Calculated properties

Calculations on monoclinic V2RbBr6 in C2/m, monoclinic with r2SCAN+U+rVV10 yield a volume of the unit cell of 585.7 Å³ and a number of formula units Z of 2.
With DFT-r2SCAN, we obtain for orthorhombic RuNiCrMo in Pmmm, orthorhombic a unit cell volume of 51.68 Å³, a number of atoms in the cell of 4 and a volume per atom of 12.92 Å³.
With r2SCAN+rVV10, we obtain for Cu2PtBr5 in P1 a volume of the unit cell of 199.0 Å³ and a number of atoms in the cell of 8.
Calculations on orthorhombic W2CSi in Pmm2, orthorhombic with rMS-RPBEl yield a cell volume (Z = 1) of 52.25 Å³.
With DFT-r2SCAN, we obtain for orthorhombic Co6Mn5Ge in Immm, orthorhombic a cell volume V of 275.4 Å³ and a number of formula units Z of 2.
With rev-vdW-DF2, we obtain for NbSn2S2Se4 in C2/m a unit cell volume of 435.0 Å³ and a number of formula units Z of 2.
Calculations on monoclinic Al2W3Ti2Ta in C2, monoclinic with DFT-PBEsol yield a cell volume V of 251.2 Å³, a number of atoms in the cell of 16 and a volume per atom of 15.70 Å³.
Calculations on rhombohedral Ni3RuSi4 in R3, rhombohedral with DFT-PBE yield a unit-cell volume (hexagonal axes, 24 atoms) of 286.1 Å³ and a volume per atom of 11.92 Å³.
With DFT-r2SCAN, we obtain for rhombohedral Al5Ga3PAs7 in R3m, rhombohedral a unit cell volume (hexagonal axes) of 1080 Å³ and a number of atoms in the cell of 48.
Calculations on La3SiN3Se2 in R-3 with DFT-r2SCAN yield a conventional cell volume (hexagonal axes, 162 atoms) of 3394 Å³ and a volume per atom of 20.95 Å³.
Calculations on cubic GaCuLaCa in F-43m, cubic with rVV10 yield a volume of the conventional unit cell (16 atoms) of 400.9 Å³ and a volume per atom of 25.06 Å³.
With DFT-HSE06, we obtain for hexagonal close-packed Ir a cell volume (2 atoms) of 28.06 Å³ and a volume per atom of 14.03 Å³.
Calculations on orthorhombic PdPtMn2 in Pmmm, orthorhombic with DFT-PBEsol (remark: not the ground state) yield a conventional cell volume (Z = 1) of 58.01 Å³ and a volume per atom of 14.50 Å³.
Calculations on rhombohedral ScCu2YTe2Se2 in R3m, rhombohedral with DFT-HSE06 yield a volume of the conventional unit cell (hexagonal axes) of 605.5 Å³ and a number of atoms in the cell of 24.
With DFT-PBEsol, we obtain for rhombohedral AlCo in R-3m, rhombohedral a conventional cell volume (hexagonal axes) of 72.16 Å³ and a number of atoms in the cell of 6.
With SOGGA, we obtain for cubic KRbF2 in Fm-3m, cubic a cell volume V (16 atoms) of 280.8 Å³ and a volume per atom of 17.55 Å³.
With DFT-PBEsol, we obtain for triclinic Sc11Er5O24 in P-1, triclinic a cell volume (40 atoms) of 498.4 Å³ and a volume per atom of 12.46 Å³.
With MACE-MPA-0 (machine-learned potential), we obtain for C40 MoSi2 a cell volume V (9 atoms) of 121.2 Å³ and a volume per atom of 13.47 Å³.
With DFT-r2SCAN, we obtain for BaMg5P4 in P-3m1 a conventional cell volume of 221.9 Å³ and a number of atoms in the cell of 10.
With r2SCAN+rVV10, we obtain for monoclinic Bi3SbSe6 in Cm, monoclinic a unit cell volume of 572.8 Å³ and a number of formula units Z of 2.
Calculations on tetragonal ScNiLa2O6 in P4/mmm, tetragonal with DFT-PBEsol yield a unit-cell volume of 119.3 Å³ and a number of atoms in the cell of 10.
Calculations on hexagonal SnNb4C3 in P6_3/mmc, hexagonal with DFT-PBEsol yield a volume of the unit cell of 211.7 Å³ and a number of atoms in the cell of 16.
With DFT-PBEsol, we obtain for VRu in Imma a conventional cell volume of 104.7 Å³ and a number of atoms in the cell of 8.
With DFT-r2SCAN, we obtain for monoclinic CoLi5N3 in C2/m, monoclinic a volume of the unit cell (36 atoms) of 322.6 Å³.
With DFT-PBE, we obtain for monoclinic Al4N3P in Pm, monoclinic a volume of the unit cell (8 atoms) of 101.8 Å³.
With DFT-r2SCAN, we obtain for Ti2CrGa2 in P4/mbm a cell volume V (Z = 2) of 159.3 Å³ and a volume per atom of 15.93 Å³.
Calculations on hexagonal LuCl2 in P6_3/mmc, hexagonal with r2SCAN+D4 yield a unit cell volume of 146.0 Å³, a number of formula units Z of 2 and a volume per atom of 24.33 Å³.
With DFT-r2SCAN, we obtain for hexagonal CuLa3SiS7 in P6_3, hexagonal a unit-cell volume of 543.6 Å³ and a number of formula units Z of 2.
With DFT-r2SCAN, we obtain for tetragonal TiYSi in P4/nmm, tetragonal a unit cell volume of 124.1 Å³ and a number of formula units Z of 2.
Calculations on Heusler Zn2AuCu in Fm-3m, cubic with DFT-r2SCAN yield a volume of the unit cell (Z = 4) of 226.4 Å³.
With DFT-PBEsol, we obtain for trigonal Cu2Ni3Co in P3m1, trigonal a volume of the conventional unit cell of 63.99 Å³ and a number of atoms in the cell of 6.
Calculations on Zr2N2S in P-3m1 with r2SCAN+rVV10 yield a unit cell volume (Z = 1) of 72.45 Å³.